Computed values

When Rb2In2O3 [No. 155] is calculated with r2SCAN+rVV10, the magnetic moment is 0.00 μB per formula unit.